Crystal & Space group & Method & E above hull [meV/atom] & E_coh [eV per atom] & Fermi-level density of states [per eV per atom] & Band-structure Sommerfeld coefficient γ_band [mJ/(mol K²)] & Mass density [g/cm³] & ΔH_f (incl. SOC) [eV per atom] \\
\hline
Ca2AuGe & P21/m & DFT-r2SCAN & 50 & 3.62 & 0.46 & 4.36 & 5.76 & -0.763 \\
palladium platinum silicide (Pd₃PtSi₂) & Pmc2₁ & DFT-r2SCAN & 51 & 5.22 & 0.18 & 2.52 & 11.07 & -0.648 \\